HSE gives SrCaS2 [R-3m] a conventional cell volume (hexagonal axes) of 303.4 Å³ and a number of formula units Z of 3.

r²SCAN0 gives Ba2O5Se [C2/m] a unit cell volume (Z = 4) of 593.3 Å³.

GGA-PBE predicts that PdCo2 [I4/mmm] has a volume of the unit cell of 74.84 Å³ and a number of formula units Z of 2.

optB86b-vdW predicts that BiTlS2 [P-6m2] has a unit cell volume of 216.7 Å³, a number of atoms in the cell of 8 and a volume per atom of 27.09 Å³.

LDA gives SnGe [I2_12_12_1] a volume of the unit cell of 434.7 Å³, a number of formula units Z of 8 and a volume per atom of 27.17 Å³.

r²SCAN gives Al2Ni3PdHf2 [P3m1] a unit cell volume (8 atoms) of 119.1 Å³.

r²SCAN predicts that NbZr3O8 [Pmm2] has a unit cell volume (Z = 1) of 133.7 Å³.

r²SCAN predicts that Nb2Si [I4/mcm] has a unit cell volume (Z = 4) of 195.2 Å³ and a volume per atom of 16.27 Å³.

HSE predicts that O3-MoLiO2 has a unit cell volume (hexagonal axes, Z = 3) of 105.4 Å³.

PBE+D3(BJ) predicts that ZrSe2 [P-3m1] has a unit-cell volume (Z = 1) of 72.95 Å³.

GGA-PBE predicts that BeIrHf [Pnma] has a conventional cell volume (Z = 4) of 175.9 Å³ and a volume per atom of 14.66 Å³.

GGA-PBEsol predicts that TaScN2O [Fmm2] has a unit-cell volume of 496.2 Å³, a number of formula units Z of 8 and a volume per atom of 12.41 Å³.

PET-MAD-S 1.6 (machine-learned potential) predicts that Al5P2As3 [I-4m2] has a unit cell volume of 438.7 Å³ and a number of formula units Z of 2.

GGA-PBEsol gives Zn2Nb8C4AsP [Imm2] a unit cell volume (32 atoms) of 446.5 Å³ and a volume per atom of 13.95 Å³.

MACE-MPA-0 (machine-learned potential) predicts that BAlN2 [R3m] has a unit cell volume (hexagonal axes) of 99.68 Å³ and a number of formula units Z of 3.

r²SCAN+rVV10 predicts that GaGeAsO6 [P312] has a conventional cell volume of 84.33 Å³, a number of atoms in the cell of 9 and a volume per atom of 9.370 Å³.

MACE-MPA-0+D3(BJ) (machine-learned potential) predicts that BiSbTe3 [R3m] has a unit cell volume (hexagonal axes) of 490.9 Å³, a number of formula units Z of 3 and a volume per atom of 32.73 Å³.

Tersoff (force field) predicts that diamond-cubic Ge [Fd-3m] has a volume of the unit cell of 181.0 Å³ and a number of atoms in the cell of 8.

GGA-PBEsol gives CaC2-II [C2/c] a volume of the unit cell (12 atoms) of 187.2 Å³.

HISS predicts that AgSb [P2_1/m] has a unit cell volume of 89.41 Å³ and a number of atoms in the cell of 4.

HSE12s gives Cu2Ni4Co [C2/m] (remark: doubtful) a volume of the unit cell (14 atoms) of 173.9 Å³.

r²SCAN predicts that ordered LiTiPtAl0.75Ga0.25 [I4mm] has a unit cell volume of 481.9 Å³, a number of atoms in the cell of 32 and a volume per atom of 15.06 Å³.

r²SCAN+rVV10 predicts that 2H-MoS2 has a unit cell volume (Z = 2) of 108.4 Å³.

r²SCAN+U predicts that CrCuRb2Cl6 [Fm-3m] has a volume of the unit cell of 943.2 Å³ and a number of formula units Z of 4.

r²SCAN gives Pd4Sb7P [R3] a unit cell volume (hexagonal axes) of 801.4 Å³ and a number of atoms in the cell of 36.

r²SCAN predicts that Cr3V [Immm] has a cell volume of 93.68 Å³ and a number of formula units Z of 2.

revPBE gives CsCl-type GaRh a volume of the unit cell of 28.42 Å³, a number of atoms in the cell of 2 and a volume per atom of 14.21 Å³.

HSE gives ordered Mg2Si0.5Ge0.5Se4 [F-43m] a cell volume of 1254 Å³ and a number of atoms in the cell of 56.

GGA-PBEsol gives WSnSrO6 [P312] a conventional cell volume of 129.7 Å³ and a number of atoms in the cell of 9.

r²SCAN+U predicts that Ti11CaO20 [P-1] has a unit cell volume of 713.0 Å³ and a number of formula units Z of 2.

r²SCAN+rVV10 gives Al3Tl2Rb2F13 [P2_1/m] a volume of the unit cell of 621.2 Å³ and a number of formula units Z of 2.

r²SCAN+rVV10 gives Na2GeO3 [Cmc21] a volume of the unit cell (24 atoms) of 325.4 Å³.